DFT results

formula	space group	functional	remark	result
KSn4P3O12	R3c	GGA-PBE	-	volume of the unit cell (hexagonal axes, 120 atoms) 2226 Å³
HgCl	I4/mmm	r²SCAN+rVV10	-	volume of the unit cell 216.3 Å³; number of atoms in the cell 8; volume per atom 27.04 Å³
GaSb2P2As	P3m1	PET-OMAD-S (machine-learned potential)	doubtful: it relaxed to a cell whose proportions differ from the given one's by over 8%	volume of the unit cell (Z = 1) 169.9 Å³
W2VReTe8	Imm2	r²SCAN+rVV10	-	volume of the unit cell (24 atoms) 613.9 Å³
TaCu2	Fmmm	LDA	-	volume of the unit cell 156.4 Å³; number of atoms in the cell 12
Y6GaAs2	P-62m	r²SCAN	-	volume of the unit cell (Z = 1) 231.0 Å³
ordered InGa0.5Al0.5Se3	P-6m2	LDA	-	volume of the unit cell (10 atoms) 237.6 Å³
Al3CrO6	P321	r²SCAN+U	-	volume of the unit cell 351.6 Å³; number of atoms in the cell 40
ordered Hf0.5Zr0.5N	P4/mmm	AM05	-	volume of the unit cell (4 atoms) 46.28 Å³
Cs3Ag2NpBr9	P-3m1	r²SCAN+U	-	volume of the unit cell 542.6 Å³; number of formula units Z 1; volume per atom 36.17 Å³
CoZr6Cl15	Im-3m	r²SCAN	-	volume of the unit cell (44 atoms) 1082 Å³
CaCu2InS4	I-42m	HSE	-	volume of the unit cell (16 atoms) 320.7 Å³
ordered Mg0.2Zn0.8S0.6Se0.4	I-4m2	HSE	-	volume of the unit cell 434.2 Å³; number of atoms in the cell 20; volume per atom 21.71 Å³
YSc3Al2N6	P2/m	SevenNet-0+D3(BJ) (machine-learned potential)	-	volume of the unit cell 131.5 Å³; number of atoms in the cell 12
TiCu	R-3m	GGA-PBEsol	-	volume of the unit cell (hexagonal axes, Z = 3) 83.00 Å³; volume per atom 13.83 Å³
Zr6AlSn	P4/mmm	r²SCAN	-	volume of the unit cell 172.8 Å³; number of atoms in the cell 8; volume per atom 21.60 Å³
Cs2TaOBr3Cl2	Fmm2	LDA	-	volume of the unit cell 1021 Å³; number of atoms in the cell 36
MgGeS2	P63mc	LDA	-	volume of the unit cell (8 atoms) 171.0 Å³; volume per atom 21.38 Å³
PbSn4Te5	I4/mmm	GGA-PBEsol	-	volume of the unit cell (Z = 2) 632.1 Å³
Hf2GaN	R3m	r²SCAN	-	volume of the unit cell (hexagonal axes) 185.2 Å³; number of formula units Z 3
RbAgPtF6	P312	PET-MAD-S 1.6+D3(BJ) (machine-learned potential)	-	volume of the unit cell 171.9 Å³; number of atoms in the cell 9
LiTa2Se4	P-3m1	r²SCAN+rVV10	-	volume of the unit cell 137.2 Å³; number of atoms in the cell 7; volume per atom 19.60 Å³
L10 VIr	P4/mmm	GGA-PBEsol	-	volume of the unit cell (Z = 1) 26.91 Å³; volume per atom 13.46 Å³
GaAl2P2As	P3m1	LDA	-	volume of the unit cell (Z = 1) 124.0 Å³
SiSn	P63/mmc	GFN1-xTB (tight binding)	-	volume of the unit cell 75.97 Å³; number of formula units Z 2
La3Ta2N6	I4/mmm	r²SCAN	-	volume of the unit cell 334.2 Å³; number of atoms in the cell 22; volume per atom 15.19 Å³
LiGeBiSe3	Cm	HSE	-	volume of the unit cell (48 atoms) 1168 Å³
CuBr	P63mc	GGA-PBEsol	-	volume of the unit cell 87.30 Å³; number of atoms in the cell 4; volume per atom 21.83 Å³
Fr4HgAsP	P21/m	GGA-PBEsol	doubtful: it relaxed to a cell whose proportions differ from the given one's by over 8%	volume of the unit cell 645.7 Å³; number of formula units Z 2; volume per atom 46.12 Å³
MnFeCo6	P4/mmm	PET-OMat-S (machine-learned potential)	-	volume of the unit cell 81.38 Å³; number of formula units Z 1
PtAgIr6	P4/mmm	r²SCAN-L	-	volume of the unit cell (8 atoms) 120.1 Å³
LiBa2NbO6	Fm-3m	WC	-	volume of the unit cell (Z = 4) 547.7 Å³; volume per atom 13.69 Å³